Simulation summary

Crystal & Space group & Case & Functional & Remark & Result \\
\hline
GeSiS3 & P21/c & V on Ge's site, in the growth that favours it most & r2SCAN+rVV10 with HSE06 band edges & further charges may be stable & E_form at the VBM (q = -3) 9.28 eV \\
InFeF6 & P-1 & - & PBEsol+U & - & largest local magnetic moment (spin contribution) 4.422 μB \\
amorphous Ge–Pb–Al–O (19.5 at.% Ge, 14 at.% Pb, 5.4 at.% Al and 61.1 at.% O) & - & - & r2SCAN meta-GGA & a learned potential made the glass & static dielectric constant 11.777 \\
C6H10Cu2N20 & P21/c & - & r2SCAN+rVV10 & - & average partial charge on copper by Bader partitioning 1.13 e; average partial charge on carbon by Bader partitioning 0.48 e; average partial charge on nitrogen by Bader partitioning -0.31 e; average partial charge on hydrogen by Bader partitioning 0.10 e \\
ordered Sc0.75Ga0.25N & P3m1 & - & r2SCAN meta-GGA & - & ρ_calc 4.74 g/cm3; energy relative to the most stable decomposition products 33 meV atom⁻¹; cohesive energy of the solid 6.02 eV per atom; density of states at the Fermi energy 0.07 per eV per atom \\
RhSeTe2Y4 & P2/m & - & r2SCAN+rVV10 & - & absorption cross section per unit volume of a small sphere in water from 400 to 700 nm 12 μm²/μm³; absorption cross section per unit volume of a small sphere in water from 700 to 1350 nm 13 μm²/μm³ \\
KCuNpS3 & Cmcm & - & r2SCAN meta-GGA & - & net magnetic moment μ 0.50 μ_B/atom \\
BiCs3La2Se6 & C2/m & - & r2SCAN + SOC & - & SOC-induced valence-band spin splitting 0.00 meV; spin-splitting coefficient α_VB 0.00 eV Å; spin splitting of the conduction band 0.00 meV; spin-splitting parameter α of the conduction band 0.00 eV Å \\
Al2Mo (010) surface & Cmcm & - & r2SCAN meta-GGA & - & E_vac − E_F 4.38 eV \\
C3N6Y2 & C2/m & - & r2SCAN meta-GGA & - & single-axis r.m.s. amplitude of vibration of C at 0 K 5.6 pm; single-axis r.m.s. amplitude of vibration of C at 300 K 8.4 pm; single-axis r.m.s. amplitude of vibration of N at 0 K 6.1 pm; single-axis r.m.s. amplitude of vibration of N at 300 K 9.5 pm; single-axis r.m.s. amplitude of vibration of Y at 0 K 3.6 pm; single-axis r.m.s. amplitude of vibration of Y at 300 K 7.3 pm \\
Co2FeGa2HfIr2 & P-4m2 & - & PET-OMat-S (machine-learned potential) & doubtful: it relaxed to a cell whose proportions differ from the given one's by over 8%; without LO-TO splitting & ω_max(Γ) 239 cm^-1 \\
B2Fe2K2O7 & P321 & - & r2SCAN+U & - & 3p orbital population per K atom (occupied states) 6.0; occupied K 3p band centre relative to the VBM -11.61 eV; 3d orbital population per Fe atom (occupied states) 5.7; occupied Fe 3d band centre relative to the VBM -4.89 eV; 2p orbital population per B atom (occupied states) 1.0; occupied B 2p band centre relative to the VBM -4.28 eV \\
AuGaNiSc & P63mc & - & PET-OMat-S (machine-learned potential) & - & bulk modulus B_0 117 GPa \\
ThRh2B2C & I4/mmm & (100) surface, 5.8 Å film & r2SCAN meta-GGA & - & mean density of states in a window of roughly ±0.2 eV centred on E_F 0.490 states/eV per atom \\
AgSe3SrY (100) surface & P21/m & 8.0 Å film & WC & doubtful: it includes the strain energy of another functional's geometry & E_surf 0.75 J m-2 \\
Im-3m Mo(110) on Pbam Bi2Al4O9(010), fit 2 & - & - & r2SCAN+rVV10 with HSE06 band edges & this method failed a lab check: a barrier's change between two metals on one substrate & electron barrier height 1.13 eV; hole barrier height 2.73 eV \\
P-3m1 Co2AlSi2(01-11) on P-4m2 InGaAs2(001) [zincblende (100)] & - & - & r2SCAN+rVV10 with HSE06 band edges & this method failed a lab check: a barrier's change between two metals on one substrate & electron barrier height 0.05 eV; hole barrier height 0.51 eV \\
MoTeO6 & R-3 & interstitial H & HSE06 hybrid DFT & - & transition level (+1/−1) above E_v 2.67 eV; transition level (+1/−1) below E_c 0.21 eV \\
Gd2I2Pb & P-3m1 & - & r2SCAN+rVV10 & - & 6s orbital population per Pb atom (occupied states) 1.4; occupied Pb 6s band centre relative to the VBM -8.36 eV; 6p orbital population per Pb atom (occupied states) 3.2; occupied Pb 6p band centre relative to the VBM -1.27 eV; 5d orbital population per Gd atom (occupied states) 1.9; 4f orbital population per Gd atom (occupied states) 7.1 \\
HfHgLaSb3 & P21/m & - & r2SCAN meta-GGA & - & average distance from the Sb site to its first coordination shell 3.034 Å \\
AgScSeTe & R3m & - & DFT (PBEsol) & doubtful: the gap is so narrow that the bands may be inverted & CBM effective mass 1.28 m₀ \\
La2SSb & R-3m & - & r2SCAN+rVV10 & - & average partial charge on lanthanum by Bader partitioning 1.58 e; average partial charge on antimony by Bader partitioning -1.65 e; average partial charge on sulfur by Bader partitioning -1.52 e \\
F5O7V6 & P1 & - & r2SCAN + SOC & - & magneto-crystalline anisotropy energy density K_MCA 0.051 MJ/m³; magnetocrystalline anisotropy (MCA) 0.010 meV per magnetic atom; spin magnetization 0.66 T \\
CuMg30AlO32 & P4/mmm & at 300 K & r2SCAN meta-GGA & - & lattice thermal conductivity along the a axis 22 W m⁻¹ K⁻¹; b-axis lattice thermal conductivity 22 W m⁻¹ K⁻¹; lattice thermal conductivity along [001] 20 W m⁻¹ K⁻¹ \\